First-principles data

Formula, Space group, Method, Remark, Result
Sn₂PSe₂, R3̄m, rev-vdW-DF2, -, unit-cell volume (hexagonal axes) 368.3 Å³; number of formula units Z 3
C15H18Cl2O, C2, r2SCAN+rVV10, -, unit cell volume (144 atoms) 1371 Å³
anatase titanium(IV) oxide, I4₁/amd, r2SCAN+D3(BJ)-ATM, -, conventional cell volume 136.0 Å³; number of atoms in the cell 12
CaZn2P, Cm, DFT-r2SCAN, doubtful, cell volume (8 atoms) 161.6 Å³
Sn₂ScTaO₆, P4/mmm, MACE-MPA-0 (machine-learned potential), -, unit cell volume (10 atoms) 137.6 Å³
ScGaN₂, R3̄m, optB86b-vdW, -, unit cell volume (hexagonal axes) 125.3 Å³; number of atoms in the cell 12; volume per atom 10.45 Å³
zinc-blende SiGe, -, DFT-PBEsol, -, unit-cell volume 171.9 Å³; number of formula units Z 4
PdFe2CoNi, P4mm, DFT-PBEsol, -, unit cell volume 117.4 Å³; number of atoms in the cell 10
K₂O₂ (dipotassium peroxide), Cmce, DFT-r2SCAN, -, volume of the conventional unit cell 300.5 Å³; number of formula units Z 4
TiTaRuCo₃, R3m, MACE-MPA-0 (machine-learned potential), -, "unit cell volume (hexagonal axes, 18 atoms) 240.4 Å³"
ZnPtO3, R3c, vdW-DF-cx, -, "unit cell volume (hexagonal axes, Z = 6) 318.0 Å³"
LuTe₃ (lutetium tritelluride), Cmcm, r2SCAN+D4, -, unit-cell volume 469.1 Å³; number of atoms in the cell 16